First-principles data

## rhombohedral NbAgCoNi$_3$ [R3m, No. 160]
PBEsol+DMFT results
coefficient of the T-linear term in the electronic heat capacity: 16.794 mJ/(mol K²)

## (0001) rhombohedral TaW$_2$Mo$_2$ surface [R$\bar{3}$m, No. 166], 13.7 Å film
PBEsol+DMFT results
coefficient of the T-linear term in the electronic heat capacity: 8.770 mJ/(mol K²)

## monoclinic Cu$_3$In$_2$RhO$_6$ [C2/m, No. 12]
PBEsol results
mean linear thermal expansivity at 300 K: 3.744 10⁻⁶/K
Gruneisen gamma at 300 K: 0.617
C$_p$ at 300 K: 236.4 J/(mol K)
third-law entropy at 298.15 K: 272.9 J/(mol K)

## orthorhombic MgPd$_2$As [Cmcm, No. 63]
r²SCAN results
ΔE$_{hull}$: 51 meV per atom
cohesive energy: 3.74 eV atom⁻¹
DOS(E$_F$): 0.31 per eV per atom
unenhanced Sommerfeld coefficient γ: 2.96 mJ/(mol K²)
mass density: 7.90 g/cm3

## orthorhombic TaCoNiIr [Pmmm, No. 47]
r²SCAN results
ΔE$_{hull}$: 4 meV per atom
cohesive energy: 6.52 eV atom⁻¹
DOS(E$_F$): 0.29 per eV per atom
unenhanced Sommerfeld coefficient γ: 2.72 mJ/(mol K²)
mass density: 15.64 g/cm3
formation energy with SOC: -0.413 eV atom⁻¹

## Sr2AgAl7 [P4mm]
r²SCAN results
ΔE$_{hull}$: 0.0 meV per atom
cohesive energy: 3.45 eV atom⁻¹
DOS(E$_F$): 0.23 per eV per atom
unenhanced Sommerfeld coefficient γ: 5.3 mJ/(mol K²)
mass density: 3.58 g/cm3

## WMo [Fd-3m]
PBEsol+DMFT results
coefficient of the T-linear term in the electronic heat capacity: 3.000 mJ/(mol K²)

## orthorhombic NaPdHg [Imma, No. 74]
r²SCAN results
ΔE$_{hull}$: 0.0 meV per atom
cohesive energy: 2.20 eV atom⁻¹
DOS(E$_F$): 0.26 per eV per atom
unenhanced Sommerfeld coefficient γ: 1.86 mJ/(mol K²)
mass density: 8.85 g/cm3
formation energy with SOC: -0.341 eV atom⁻¹

## orthorhombic CoPtZn$_6$ [Fmmm, No. 69]
r²SCAN results
ΔE$_{hull}$: 93 meV per atom
cohesive energy: 2.57 eV atom⁻¹
DOS(E$_F$): 0.27 per eV per atom
unenhanced Sommerfeld coefficient γ: 5.12 mJ/(mol K²)
mass density: 9.81 g/cm3
formation energy with SOC: -0.159 eV atom⁻¹

## tetragonal AgCuAuI$_2$Br$_2$ [P$\bar{4}$, No. 81], 2 + 2 superlattice
PBEsol+DMFT results
coefficient of the T-linear term in the electronic heat capacity: 18.760 mJ/(mol K²)

## TaCr2 [Fd-3m]
r²SCAN results
constant-volume heat capacity at 50 K: 13.2 J/(mol K)
constant-volume heat capacity at 100 K: 38.1 J/(mol K)
constant-volume heat capacity at 200 K: 61.2 J/(mol K)
constant-volume heat capacity at 298 K: 68.1 J/(mol K)
constant-volume heat capacity at 600 K: 73.2 J/(mol K)
constant-volume heat capacity at 1000 K: 74.1 J/(mol K)
measured: TaCr2 (phase not stated): heat capacity 17.34 cal/(mol K) (298 K)

## pyrite-type MgSe2 [Pa-3]
PET-OMAD-S (machine-learned potential) results
wavenumber of the lowest-lying optical phonon at the Brillouin zone centre (negative if imaginary): 66.91 cm⁻¹
mean linear thermal expansivity at 300 K: 13.54 10⁻⁶/K
Gruneisen gamma at 300 K: 1.180
C$_p$ at 300 K: 71.25 J/(mol K)
third-law entropy at 298.15 K: 103.53 J/(mol K)